First-principles data

| formula | space group | case | experimental value | theory | result |
|---|---|---|---|---|---|
| Pd3Sn | Fm-3m | - | - | DFT (PBEsol) | formation energy -0.48 eV per atom |
| TiCaO3 | #148 | - | TiCaO3 (perovskite, Pnma): refractive index 2.34 (mean index) | HSE06+BSE | binding energy of the lowest direct exciton 0.952 eV; energy of the lowest bright exciton 4.487 eV; refractive index at 589 nm with excitons 2.196 |
| NpS2O8 | #12 | - | - | r2SCAN+U | electrons per atom (filled shells, Np 6d) 1.3; band centre from the valence band top (filled shells, Np 6d) -4.51 eV; electrons per atom (filled shells, Np 5f) 3.7; band centre from the valence band top (filled shells, Np 5f) -0.89 eV; electrons per atom (filled shells, S 3p) 1.2; band centre from the valence band top (filled shells, S 3p) -6.29 eV |
| Al12MoNb2 | #8 | +1% uniaxial strain along [010], other dimensions held | - | DFT (PBEsol) | density of states within about 0.4 eV of the Fermi level 0.459 states/eV per atom; energy relative to the unstrained cell 0.975 meV/atom; uniaxial stress, positive in tension 2.077 GPa |
| Ag3AuZn2 | C2/m | - | - | DFT (r2SCAN) | mean interband ε2 from 800 to 2500 nm 37 |
| VO2F | #62 | at 300 K | - | r2SCAN+rVV10 | lattice thermal conductivity (a) 1.5 W/(m K); lattice thermal conductivity (b) 9.7 W/(m K); lattice thermal conductivity (c) 3.0 W/(m K) |
| GaCuPtBa | #160 | - | - | DFT (r2SCAN) | plasma frequency 4.99 eV; rms Fermi velocity 6.42 ×10⁵ m/s; resistivity times mean free path 14.2 ×10⁻¹⁶ Ω m²; lowest plasma frequency 2.40 eV; highest plasma frequency 5.87 eV; resistivity times mean free path along best axis 10.8 ×10⁻¹⁶ Ω m² |
| MgPd5 | C2/m | - | - | DFT (r2SCAN) | plasma frequency 4.60 eV; rms Fermi velocity 3.11 ×10⁵ m/s; resistivity times mean free path 9.21 ×10⁻¹⁶ Ω m²; lowest plasma frequency 4.07 eV; highest plasma frequency 5.06 eV; resistivity times mean free path along best axis 7.46 ×10⁻¹⁶ Ω m² |